Simulation summary

Calculations on lutetium (space group P6<sub>3</sub>/mmc, No. 194) (+2% [0001] uniaxial strain) with PET-OMAD-S (machine-learned potential) yield a lowest zone-center optical phonon frequency (negative if imaginary) of 63.11 cm⁻¹.
Calculations on Rb<sub>2</sub>PtC<sub>2</sub> (space group P-3m1, No. 164) with WC yield a lowest zone-center optical phonon frequency (negative if imaginary) of 41.45 cm⁻¹.
Calculations on ordered Hf<sub>0.5</sub>Ti<sub>0.5</sub>Si<sub>2</sub> (space group F222, No. 22) with PET-OMat-S (machine-learned potential) yield a lowest zone-center optical phonon frequency (negative if imaginary) of 152.4 cm⁻¹.
With DFT (PBEsol), we obtain for GaBP<sub>2</sub> (space group P3m1, No. 156) (at 6 GPa) a lowest zone-center optical phonon frequency (negative if imaginary) of 104.6 cm⁻¹.
Calculations on GaAl<sub>2</sub>SbP<sub>2</sub> (space group P3m1, No. 156) with DFT (PBEsol) yield a lowest zone-center optical phonon frequency (negative if imaginary) of 51.63 cm⁻¹.
Calculations on LuYO<sub>3</sub> (space group P3m1, No. 156) (lattice parameters set to LaYO<sub>3</sub> values) with PET-OMAD-S (machine-learned potential) yield a lowest zone-center optical phonon frequency (negative if imaginary) of 106.0 cm⁻¹.
With DFT (r2SCAN), we obtain for VWCN (space group P3m1, No. 156) a lowest zone-center optical phonon frequency (negative if imaginary) of 244.1 cm⁻¹.
With DFT (PBEsol), we obtain for cubic perovskite CsHgF3 (space group Pm-3m) a lowest zone-center optical phonon frequency (negative if imaginary) of 56.06 cm⁻¹.
With rVV10, we obtain for hexagonal GST-147 a lowest zone-center optical phonon frequency (negative if imaginary) of 10.15 cm⁻¹.
Calculations on hexagonal potassium bismuthide (space group P6<sub>3</sub>/mmc, No. 194) with revPBE yield a lowest zone-center optical phonon frequency (negative if imaginary) of 27.64 cm⁻¹.
Calculations on palladium ditelluride (space group P-3m1, No. 164) (-2.4% equibiaxial strain in (0001)) with DFT (PBE) yield a lowest zone-center optical phonon frequency (negative if imaginary) of 81.84 cm⁻¹.
Experimentally, BaF2 (Fm-3m) has a thermal conductivity of 11 W/(m K) (single crystal, 300 K). Calculations on cubic BaF2 (space group Fm-3m) with DFT (PBEsol) yield a lowest zone-center optical phonon frequency (negative if imaginary) of 183.7 cm⁻¹, a directionally averaged lattice thermal conductivity κ<sub>L</sub> at room temperature of 6.702 W/(m·K) and an isotropic average of the lattice thermal conductivity tensor at room temperature in the absence of isotopic disorder of 6.718 W/(m·K).
Calculations on IrNi<sub>3</sub>SiGe<sub>3</sub> (space group Pm, No. 6) with MACE-MPA-0 (machine-learned potential) yield a lowest zone-center optical phonon frequency (negative if imaginary) of 92.30 cm⁻¹.
Calculations on Cd<sub>2</sub>HgSeTe<sub>2</sub> (space group I-4m2, No. 119) with PET-OMAD-S (machine-learned potential) yield a lowest zone-center optical phonon frequency (negative if imaginary) of 21.08 cm⁻¹.
With PET-OMAD-S (machine-learned potential), we obtain for YAg2 (space group I4/mmm) (on the lattice of ScAg2) a lowest zone-center optical phonon frequency (negative if imaginary) of 148.2 cm⁻¹.
Calculations on IrCu<sub>2</sub> (space group I4/mmm, No. 139) with DFT (PBEsol) yield a lowest zone-center optical phonon frequency (negative if imaginary) of 130.5 cm⁻¹, a phonon-limited basal-plane resistivity at room temperature of 8.285 μΩ-cm, a c-axis ρ<sub>e</sub>-ph at room temperature of 25.63 μΩ-cm, an e-ph coupling constant of 0.319 and an average distance an electron travels between collisions at room temperature of 7.720 nm.
Calculations on hcp Ag (space group P63/mmc) (+1% biaxial strain in the (0001) plane) with EAM (force field) yield a lowest zone-center optical phonon frequency (negative if imaginary) of 80.25 cm⁻¹.
With PET-MAD-S 1.6+D3(BJ) (machine-learned potential), we obtain for GeSSe (space group P3m1, No. 156) a lowest zone-center optical phonon frequency (negative if imaginary) of 138.2 cm⁻¹.
With DFT (r2SCAN), we obtain for PdAuSiSb (space group P3m1) a lowest zone-center optical phonon frequency (negative if imaginary) of 43.70 cm⁻¹.
Calculations on VAlNAs (space group P3m1, No. 156) with DFT (PBEsol) yield a lowest zone-center optical phonon frequency (negative if imaginary) of 99.22 cm⁻¹.
Calculations on WNb<sub>3</sub> (space group P4/mmm, No. 123) with MACE-MPA-0 (machine-learned potential) yield a lowest zone-center optical phonon frequency (negative if imaginary) of 107.0 cm⁻¹.
Calculations on ZrTi<sub>3</sub>Si<sub>3</sub>Ge (space group Pm, No. 6) with PET-OMat-S (machine-learned potential) yield a lowest zone-center optical phonon frequency (negative if imaginary) of 136.3 cm⁻¹.
Calculations on AlB2-type niobium diboride (space group P6/mmm, No. 191) (+2% [11-20] uniaxial strain) with PET-MAD-S 1.6 (machine-learned potential) yield a lowest zone-center optical phonon frequency (negative if imaginary) of 377.0 cm⁻¹.
With MEAM (force field), we obtain for MoSi2-type Ti2Pd (space group I4/mmm) (-1.5% biaxial strain in the (001) plane) (remark: doubtful: it relaxed to a cell whose proportions differ from the given one's by over 8%) a lowest zone-center optical phonon frequency (negative if imaginary) of 191.3 cm⁻¹.